Task: estimate the r²SCAN result for GaAuPd2O5 in C2/m (remark: the magnetic order is undecided).
Answer: net magnetic moment per formula unit 0.00 μB

Q: What does PBEsol+SOC give for Al2MnGe in Cmcm?
A: The net moment per formula unit is 0.38 μB.

Q: What does r²SCAN give for RuP4 in C2/c?
A: The magnetic moment is 0.00 μB per formula unit.

Task: estimate the r²SCAN result for GeS2 in Ibam.
Answer: total spin moment 0.00 μB/formula unit

Q: What does LDA+U give for GdKPo2 in P6_3/mmc (remark: another spin order may be lower)?
A: The net magnetic moment per formula unit is 7.00 μB.

Task: estimate the HISS result for InTiAg2O4 in C2/m (remark: not the ground state).
Answer: total spin moment per formula unit 0.00 μB

Q: What does r²SCAN+rVV10 give for Ge3Se4 in P-3m1?
A: The magnetic moment is 0.00 μB/formula unit.

Task: estimate the PBE0 result for iseite (Mo3Mn2O8).
Answer: magnetic moment 0.00 μB per formula unit

Task: estimate the r²SCAN result for SrCu2As2 in C2/m.
Answer: magnetic moment per formula unit 0.00 μB

Task: estimate the r²SCAN result for Ti3Si2 in P63/mmc (remark: the magnetic order is undecided).
Answer: net magnetic moment 0.00 μB/formula unit

Task: estimate the r²SCANh result for Na2TeO3 in Cc.
Answer: total spin moment 0.00 μB/formula unit

Task: estimate the r²SCAN result for CdMg2AsN in P4/mmm.
Answer: magnetic moment 0.00 μB per formula unit

Q: What does r²SCAN+rVV10 give for RhOCl2 in P42/mcm?
A: The total magnetic moment per formula unit is 0.00 μB.

Q: What does PBE give for Pd2La in P6/mmm?
A: The magnetic moment is 0.00 μB/formula unit.

Q: What does r²SCAN give for Yb2O2(CN2) in P-3m1?
A: The net moment is 2.00 μB/formula unit.

Q: What does HSE06+D3 give for AlLuTe3 in Cmc2_1?
A: The total magnetic moment is 0.00 μB per formula unit.

Task: estimate the PBE result for Fe2O3 in R-3c (remark: other calculations of this phase find no net moment).
Answer: net moment 2.01 μB per formula unit

Q: What does PBE give for Ni7Zr2 in C2/m?
A: The magnetic moment per formula unit is 0.00 μB.

Q: What does PBEsol give for AlFe2Ti in P4/mmm (remark: other calculations of this phase find no net moment)?
A: The total spin moment per formula unit is 0.70 μB.

Q: What does r²SCANh give for Mg2HgS3 in Fdd2?
A: The total spin moment is 0.00 μB per formula unit.

Q: What does r²SCAN give for Nb10Ge7 in P-31m?
A: The total spin moment is 0.00 μB per formula unit.

Task: estimate the r²SCAN+U result for Cr8O21 in P-1.
Answer: net moment per formula unit 0.00 μB

Q: What does r²SCAN+rVV10 give for MoF4 in Fddd?
A: The net magnetic moment per formula unit is 2.0 μB.

Task: estimate the r²SCAN result for NiCoFe4 in P3m1.
Answer: net magnetic moment per formula unit 14.20 μB

Task: estimate the LDA result for Ni4LaSi in Cmmm.
Answer: total magnetic moment per formula unit 0.00 μB

Task: estimate the r²SCAN result for TaW2Ge in C2/m.
Answer: total magnetic moment 0.00 μB/formula unit

Q: What does r²SCAN give for IrNi3 in Pmm2?
A: The total spin moment is 2.64 μB/formula unit.

Q: What does HISS give for Pd2Fe2Cr in I4/mmm (remark: doubtful: the cell isn't fully relaxed; another spin order may be lower)?
A: The net moment is 11.79 μB per formula unit.

Q: What does r²SCAN give for EuPbF7 in P2_1?
A: The total spin moment per formula unit is 6.00 μB.

Q: What does r²SCAN give for Sr3Y2O6 in I4/mmm?
A: The net magnetic moment is 0.00 μB/formula unit.

Q: What does r²SCAN give for Ca7B2 in Fmm2 (remark: the magnetic order is undecided)?
A: The magnetic moment is 0.22 μB/formula unit.

Task: estimate the r²SCAN+rVV10 result for Al4AgSb3Te2 in I-4m2.
Answer: total spin moment 0.00 μB per formula unit